{"compound": "CdTiAl2", "space_group": "P4/mmm", "method": "MACE-MPA-0 (machine-learned potential)", "modulus of rigidity (Hill average) [GPa]": 63.10, "E_VRH [GPa]": 157.1, "C11 [GPa]": 170.8, "C12 [GPa]": 72.76, "C13 [GPa]": 71.00, "C33 [GPa]": 153.4}
{"compound": "In5P3AsSb", "space_group": "Cm", "method": "PET-MAD-S 1.6 (machine-learned potential)", "modulus of rigidity (Hill average) [GPa]": 27.10, "E_VRH [GPa]": 70.30, "polycrystalline Poisson's ratio ν (Hill average)": 0.297, "empirical-model Hv [GPa]": 4.092, "longitudinal acoustic velocity (polycrystalline average) [km s⁻¹]": 4.273, "S-wave velocity of the polycrystalline material [km s⁻¹]": 2.295}